Compound	Symmetry	Case	Functional	Remark	Highest phonon wavenumber at q = 0 (without LO–TO splitting) [cm-1]
zirconium tetrafluoride (ZrF₄)	Fddd	cell parameters taken from PtF₄	DFT (r2SCAN)	without LO-TO splitting	551
LaSc₂Cu	P4mm	-	DFT (LDA)	without LO-TO splitting	199
SnGeSi	C2/m	ε_biax = -1.6% in the (100) plane	DFT-PBEsol	without LO-TO splitting	445
lead(II) oxide (PbO)	Pmn2₁	-	r2SCAN+rVV10	without LO-TO splitting	441
SrMg2Se3	Immm	-	PET-MAD-S 1.6 (machine-learned potential)	without LO-TO splitting	250
Cs₃Au₂I	Immm	-3% strain along the [001] axis, no transverse cell relaxation	hybrid DFT (HSE06)	without LO-TO splitting	71
trigonal Ge₂Bi₂Te₅	-	-	DFT (LDA)	without LO-TO splitting	161
BaSnF6	Fm-3m	-0.8% biaxial strain in the (001) plane	PET-MAD-S 1.6 (machine-learned potential)	without LO-TO splitting	599
potassium uranate (K₂UO₄)	Cmmm	-	DFT-PBEsol	without LO-TO splitting	685
CrTiNbO₆	P3	-	PBEsol+U	without LO-TO splitting	796
Ti₂SnS₂Se₄	P3m1	cell parameters taken from Hf₂SnS₂Se₄	r2SCAN+D3(BJ)	without LO-TO splitting	329
NASICON-type Ti₂(PO₄)₃	-	-	DFT (r2SCAN)	without LO-TO splitting	1122
ordered Hg₀.₇₅Zn₀.₂₅Se	Amm2	2 GPa	vdW-DF3-opt2	without LO-TO splitting	200
La₂Pd₃Ge	R3̄m	-	hybrid DFT (HSE06)	without LO-TO splitting	198
TiIrGeSi	Cmmm	-	SevenNet-l3i5 (machine-learned potential)	without LO-TO splitting	350
Na2SrBiF	P4/mmm	-	DFT (LDA)	without LO-TO splitting	247
NaLuRuH₆	F4̄3m	[110]–[001] shear strain: +4.5%	DFT-PBEsol	without LO-TO splitting	1867
Ca3Mg2Cu2P4	P-3m1	-	DFT (r2SCAN)	without LO-TO splitting	364
LaAgS	P4/nmm	-	MACE-MPA-0 (machine-learned potential)	without LO-TO splitting	245
BaSr2Bi2	P-3m1	on the lattice of BaSr2Sb2	hybrid DFT (HSE06)	without LO-TO splitting	128
β-MoGe2	I4/mmm	-1.6% uniaxial strain along [001]	DFT (r2SCAN)	without LO-TO splitting	277
LaRu₂SiAs	I4mm	4 GPa	DFT-PBEsol	without LO-TO splitting	390
CaHg₂	Imma	-	hybrid DFT (HSE06)	doubtful; without LO-TO splitting	197
rock-salt YSe	Fm-3m	at 1.5 GPa	SevenNet-0 (machine-learned potential)	without LO-TO splitting	190